{"compound": "rhombohedral Ir4Sc3Zn", "space_group": "R-3m", "method": "r²SCAN", "real part of the relative permittivity at 633 nm": -5.1, "imaginary permittivity ε″ at 633 nm": 16}
{"compound": "Pd2Ge on a GaN(000-1) substrate", "method": "r2SCAN with HSE06 band edges", "remark": "this method failed its lab check", "electron injection barrier [eV]": 2.12, "hole injection barrier [eV]": 1.03}
{"compound": "4H-CSi", "system": "interstitial Co (Co_i) diffusion, neutral, unpaired electrons: 1", "method": "r²SCAN", "E_m in the (0 0 1) plane [eV]": 1.86, "three-dimensional diffusion barrier (upper limit) [eV]": 2.54}
{"compound": "2H-WTe2", "space_group": "P63/mmc", "system": "-0.8% uniaxial strain along [0001]", "method": "DFT-LDA", "remark": "without LO-TO splitting", "maximum zone-center phonon frequency (no LO-TO splitting) [cm^-1]": 248}
{"compound": "tetragonal As4Mg2SiSn", "space_group": "I-4", "method": "CAM-B3LYP", "minimum optical phonon frequency ω_min at the Γ point (imaginary modes negative) [cm^-1]": 89.49}
{"compound": "YPd2GeSi", "space_group": "I4mm", "method": "r²SCAN", "bandwidth of hyperbolic dispersion [eV]": 0.00, "average interband ε₂ between 800 and 2500 nm": 26}
{"compound": "hexagonal GaTiZn", "space_group": "P-6m2", "system": "neutral Ga_Zn, 36-atom host supercell, chemical potentials taken from the elemental phases", "method": "GGA-PBEsol", "defect formation energy [eV]": -0.17}
{"compound": "Ba2GaSnP", "space_group": "P21/m", "method": "HSE06 + SOC", "σ/τ at zero doping and T = 300 K [×10¹⁸ per Ω m s]": 0.027, "σ/τ at zero doping and T = 600 K [×10¹⁸ per Ω m s]": 0.75, "σ/τ at zero doping and T = 900 K [×10¹⁸ per Ω m s]": 2.7}
{"compound": "orthorhombic CdPb4S5(010) surface", "space_group": "Immm", "system": "11.7 Å thick film", "method": "vdW-DF3-opt1", "surface EA [eV]": 3.43}
{"compound": "A15 BiNb3", "method": "r²SCAN", "atomic volume [Å3/atom]": 19.2}
{"compound": "monoclinic B12CaH12", "space_group": "C2/c", "method": "r²SCAN", "remark": "without LO-TO splitting", "maximum zone-center phonon frequency (no LO-TO splitting) [cm^-1]": 2649}
{"compound": "triclinic Cl4GdK", "space_group": "P-1", "method": "r2SCAN+rVV10", "shortest Gd–Cl distance [angstrom]": 2.63, "shortest K–Cl distance [angstrom]": 3.11}
{"compound": "monoclinic Cd31GeS8Se24", "space_group": "Cm", "method": "HSEsol", "calculated E_gap with SO coupling [eV]": 1.05, "density ρ [g/cc]": 5.46, "signed distance to the hull of all other phases (positive above) [meV per atom]": 18}
{"compound": "geikielite (MgO3Ti)", "space_group": "R-3", "system": "O_i", "method": "r2SCAN with HSE06 band edges", "remark": "further charges may be stable", "charge-state transition level (+4/+3) under the CBM [eV]": 5.17, "charge-state transition level (+3/+1) referenced to the VBM [eV]": 0.85, "charge-state transition level (+3/+1) under the CBM [eV]": 4.46, "charge-state transition level (+1/0) referenced to the VBM [eV]": 1.37, "donor ionization energy (+1/0) [eV]": 3.94}
{"compound": "monoclinic Al3H2KO12Si3", "space_group": "Cc", "method": "r²SCAN", "n-type DOS effective mass [mₑ]": 0.49, "effective density of states in the conduction band at 300 K [cm⁻³]": 8.6e+18, "splitting between the lowest and second-lowest conduction bands [eV]": 0.16, "m_h* [mₑ]": 20, "density of states effective mass of holes [mₑ]": 21, "effective density of states at the valence band edge at 300 K [cm⁻³]": 2.5e+21}
{"compound": "β-In0.25Al0.75GaO3–β-Al1.25In0.25Ga0.5O3 heterointerface, coherently strained to (−201)-oriented β-Ga2O3", "method": "a dielectric-dependent hybrid + SOC", "remark": "this method failed a lab check: barrier for holes", "valence-band edge of β-In0.25Al0.75GaO3 above that of β-Al1.25In0.25Ga0.5O3 [eV]": 0.176}